Computed values

* Ti2Nb4In3C3 (space group C2/c): r2SCAN meta-GGA n(Ti 3d) per atom summed over filled states 2.8, occupied Ti 3d band centre relative to EF -2.46 eV, n(Nb 4d) per atom summed over filled states 4.1, occupied Nb 4d band centre relative to EF -3.13 eV, n(In 5s) per atom summed over filled states 1.1, occupied In 5s band centre relative to EF -5.90 eV
* rhombohedral Sb2Te3(0001) with a rhombohedral CdCN2(01-12) overlayer: r²SCAN+rVV10 ideal work of separation 0.41 J/m2, shortest nearest-neighbor distance across the interface 3.08 angstrom, interface dipole Δ 0.36 eV
* podlesnoite (BaCa2(CO3)2F2), calculated at 600 K: r2SCAN meta-GGA cubic anharmonic force as a percentage of the harmonic force at classical thermal displacements 19, percentage contribution of four-phonon processes to the scattering of heat-carrying phonons 22, percent of lattice heat conduction due to interband phonon tunneling 39
* TiCoRhGe (space group F-43m): r2SCAN meta-GGA volume-normalized absorption cross section of a small nanosphere in water (400–700 nm) 6.0 μm²/μm³, volume-normalized absorption cross section of a small nanosphere in water (700–1350 nm) 2.2 μm²/μm³
* Pd5Cu2In2 (space group Cmmm), spin-orbit: if heavy: r2SCAN meta-GGA ρ(300 K) for 8 nm × 8 nm wire (r2SCAN, SOC-corrected where applicable) 21.9 μΩ cm
* Mg2Cd3S4Se (space group Imm2), on the lattice of Mg2Zn3S4Se: DFT (PBEsol) lowest q = 0 optical phonon frequency ν_opt (minus sign if imaginary) -25.18 cm-1, mean clamped-ion dielectric constant 5.485, directionally averaged long-wavelength refractive index 2.342
* BaUO4 (space group Pbcm): r2SCAN meta-GGA average volume per atom 16.2 Å3/atom
* LiBaSbSe3 (space group Pbam): r²SCAN+rVV10 convex hull distance ΔE_hull 0.0 meV/atom, crystal binding energy relative to isolated atoms 3.77 eV per atom, calculated density 4.75 g cm⁻³, ΔHf (incl. SOC) -1.311 eV per atom
* C6H9Cl3O3 (space group P21): r²SCAN+rVV10 n(C 2p) per atom summed over filled states 2.6, band center ε_2p − E_VBM of occupied C states -4.17 eV, n(H 1s) per atom summed over filled states 0.7, band center ε_1s − E_VBM of occupied H states -4.22 eV, n(O 2p) per atom summed over filled states 4.5, band center ε_2p − E_VBM of occupied O states -2.99 eV
* Sr2CaCu2O4Cl2 (space group I4/mmm): r2SCAN meta-GGA convex hull distance ΔE_hull 4 meV/atom, crystal binding energy relative to isolated atoms 4.74 eV per atom, calculated density 4.67 g cm⁻³
* Cu3AuZn (space group C2/c): PET-OMat-S (machine-learned potential) formation energy from the elements -0.08 eV per atom
* 3R-MoSe2 (space group R3m), +0.75% uniaxial strain along [11-20]: PET-OMAD-S+D3(BJ) (machine-learned potential) lowest q = 0 optical phonon frequency ν_opt (minus sign if imaginary) 168.5 cm-1